First-principles data

GGA-PBEsol run on cubic Al3Rh [Pm-3m, no. 221] finished: cell volume V = 56.72 Å³, number of atoms in the cell = 4
GGA-PBEsol run on monoclinic tungsten dioxide [P21/c, no. 14] finished: unit cell volume (Z = 4) = 118.3 Å³
r²SCAN run on Ba2ThZrO6 [P21/c] finished: conventional cell volume (20 atoms) = 330.8 Å³, volume per atom = 16.54 Å³
r²SCAN run on tetragonal Co2Sn2Th [P4/nmm, no. 129] finished: cell volume V = 199.5 Å³, number of atoms in the cell = 10
BLYP run on trigonal O6PPdSr [P312, no. 149] finished: unit cell volume (9 atoms) = 118.9 Å³
r²SCAN run on cubic AgF6Rb2Y [Fm-3m, no. 225] finished: conventional cell volume = 753.2 Å³, number of atoms in the cell = 40, volume per atom = 18.83 Å³
DFT-LDA run on tetragonal S2TeZn3 [I-4m2, no. 119] finished: unit cell volume = 253.1 Å³, number of formula units Z = 2, volume per atom = 21.09 Å³
HSE run on monoclinic HfMg3N6Ti2 [C2/m, no. 12] finished: conventional cell volume (Z = 2) = 244.9 Å³
GGA-PBEsol run on trigonal Al2FeMn4O [P-3m1, no. 164] finished: conventional cell volume = 88.08 Å³, number of atoms in the cell = 8
PET-OMat-S (machine-learned potential) run on tetragonal Al4CoNiRh2 [P4/mmm, no. 123] finished: unit-cell volume (Z = 1) = 102.3 Å³
r²SCAN run on L12 FePt3 [Pm-3m, no. 221] (remark: not the ground state) finished: unit cell volume (4 atoms) = 58.90 Å³
GGA-PBE run on breathing pyrochlore Cr4CuGaS8 finished: volume of the conventional unit cell = 992.7 Å³, number of atoms in the cell = 56, volume per atom = 17.73 Å³
SevenNet-0 (machine-learned potential) run on tetragonal Br2C4Cs2N4NiPd [I4/mmm, no. 139] finished: conventional cell volume = 653.9 Å³, number of formula units Z = 2
GGA-PBEsol run on orthorhombic BaMnOSb2Ti [Pmmm, no. 47] finished: unit cell volume = 130.0 Å³, number of atoms in the cell = 6
MACE-MPA-0+D3(BJ) (machine-learned potential) run on orthorhombic ordered W0.5Mo0.5Se2 [Pmma, no. 51] finished: volume of the conventional unit cell = 247.2 Å³, number of atoms in the cell = 12, volume per atom = 20.60 Å³
SevenNet-l3i5 (machine-learned potential) run on Sn3SiO8 [P3m1] finished: unit cell volume = 311.2 Å³, number of formula units Z = 1
WC run on L10 CoPt [P4/mmm, no. 123] finished: cell volume V (2 atoms) = 26.05 Å³
PET-OMat-S (machine-learned potential) run on monoclinic Mn4NbTi3 [C2/m, no. 12] finished: conventional cell volume = 434.4 Å³, number of formula units Z = 4, volume per atom = 13.57 Å³
r²SCAN run on trigonal CHfSeTi [P-3m1, no. 164] finished: unit-cell volume = 117.4 Å³, number of formula units Z = 2
r²SCAN run on EuMgGa3 [I-4m2] finished: conventional cell volume = 210.1 Å³, number of formula units Z = 2
MACE-MPA-0 (a learned potential that was trained on PBE), at its own relaxed structure and not DFT's run on cubic FeTi [Pm-3m, no. 221] finished: volume of the conventional unit cell (Z = 1) = 25.80 Å³
r²SCAN run on LaCu2Si2 [I4/mmm] finished: unit cell volume = 170.3 Å³, number of atoms in the cell = 10
r²SCAN run on PuS [Pm-3m] finished: unit-cell volume (Z = 1) = 41.38 Å³
r2SCAN+rVV10 run on rhombohedral aluminum arsenite [R-3, no. 148] finished: unit-cell volume (hexagonal axes) = 369.3 Å³, number of formula units Z = 6, volume per atom = 12.31 Å³